Simulation summary

- NpAm₄O₁₀ (I4/mmm, no. 139): DFT-r2SCAN Im(ε) at 633 nm 1.4
- Lu3As2Se (P-3m1): DFT-r2SCAN optical dielectric constant (real part, 633 nm) 7.8, Im(ε) at 633 nm 2.5
- SmTe₂ (samarium ditelluride) (P4/nmm, no. 129): r2SCAN+rVV10 optical dielectric constant (real part, 633 nm) 5.4, Im(ε) at 633 nm 4.1
- Zr₂CuAs (P2₁/m, no. 11): DFT-r2SCAN optical dielectric constant (real part, 633 nm) 7.2, Im(ε) at 633 nm 13
- LaRhTe (P6₃/mmc, no. 194): DFT-r2SCAN optical dielectric constant (real part, 633 nm) 14, Im(ε) at 633 nm 14
- NbTe₃ (Cmcm, no. 63): r2SCAN+rVV10 optical dielectric constant (real part, 633 nm) 9.2, Im(ε) at 633 nm 11
- CaNbGe3 (P63/mmc): DFT-r2SCAN optical dielectric constant (real part, 633 nm) 6.1, Im(ε) at 633 nm 21
- Mo₆AlSn (Pm3̄, no. 200): DFT-r2SCAN optical dielectric constant (real part, 633 nm) 5.0, Im(ε) at 633 nm 33
- Tl₃Se₂S (Immm, no. 71): r2SCAN+rVV10 optical dielectric constant (real part, 633 nm) 11, Im(ε) at 633 nm 14
- CaRu4As12 (Im-3): DFT-r2SCAN optical dielectric constant (real part, 633 nm) 21, Im(ε) at 633 nm 7.4
- Sc₃SnSe₂ (Immm, no. 71): DFT-r2SCAN optical dielectric constant (real part, 633 nm) 5.0, Im(ε) at 633 nm 13
- Ba₂PdAuAl₆ (R3̄m, no. 166): DFT-r2SCAN optical dielectric constant (real part, 633 nm) 3.2, Im(ε) at 633 nm 25
- Sc₂Sn₅ (Pmmn, no. 59): DFT-r2SCAN optical dielectric constant (real part, 633 nm) -9.7, Im(ε) at 633 nm 27
- La₂CuAl₆Si₄ (R3̄m, no. 166): DFT-r2SCAN optical dielectric constant (real part, 633 nm) 8.2, Im(ε) at 633 nm 19
- PrRu₂Si₂ (I4/mmm, no. 139): DFT-r2SCAN optical dielectric constant (real part, 633 nm) 4.8, Im(ε) at 633 nm 17
- CaCu₈Sn₃ (P3m1, no. 156): DFT-r2SCAN optical dielectric constant (real part, 633 nm) -18, Im(ε) at 633 nm 25
- Ru₂In₂Ga (P4/mbm, no. 127): DFT-r2SCAN optical dielectric constant (real part, 633 nm) 6.7, Im(ε) at 633 nm 14
- LaPt2B2C (I4/mmm): DFT-r2SCAN optical dielectric constant (real part, 633 nm) 3.8, Im(ε) at 633 nm 14
- SnTe (Cmcm): r2SCAN+rVV10 optical dielectric constant (real part, 633 nm) -8.0, Im(ε) at 633 nm 38
- Nb2Ge (Pnma): DFT-r2SCAN optical dielectric constant (real part, 633 nm) 2.7, Im(ε) at 633 nm 26
- Y₂Ru₂Si₂C (C2/m, no. 12): DFT-r2SCAN optical dielectric constant (real part, 633 nm) 6.5, Im(ε) at 633 nm 15
- LaNiAuAl₅ (Imm2, no. 44): DFT-r2SCAN optical dielectric constant (real part, 633 nm) 3.9, Im(ε) at 633 nm 29
- Ba₂Pd₆SnSb (C2/m, no. 12): DFT-r2SCAN optical dielectric constant (real part, 633 nm) 0.55, Im(ε) at 633 nm 17
- Cu₂AgAu₂Al₂ (C2/m, no. 12): DFT-r2SCAN optical dielectric constant (real part, 633 nm) -13, Im(ε) at 633 nm 15
- Sr₂MgZn₃Si₄ (P4̄m2, no. 115): DFT-r2SCAN optical dielectric constant (real part, 633 nm) 11, Im(ε) at 633 nm 15
- Y₂ScPtGa₃Ge₂ (Amm2, no. 38): DFT-r2SCAN optical dielectric constant (real part, 633 nm) 6.8, Im(ε) at 633 nm 22
- Pd8CuAl2 (C2/m): DFT-r2SCAN optical dielectric constant (real part, 633 nm) -8.4, Im(ε) at 633 nm 18
- YZn₃Ga (I4mm, no. 107): DFT-r2SCAN optical dielectric constant (real part, 633 nm) -0.20, Im(ε) at 633 nm 15
- fluorite protactinium dioxide: DFT-r2SCAN optical dielectric constant (real part, 633 nm) -0.56, Im(ε) at 633 nm 1.2
- Rh₂HfAl (P4/mmm, no. 123): DFT-r2SCAN optical dielectric constant (real part, 633 nm) -0.46, Im(ε) at 633 nm 15
- CdI2-type palladium ditelluride: r2SCAN+rVV10 optical dielectric constant (real part, 633 nm) -24, Im(ε) at 633 nm 22
- Zr₁₀Sn₇ (P3̄1m, no. 162): DFT-r2SCAN optical dielectric constant (real part, 633 nm) 3.2, Im(ε) at 633 nm 16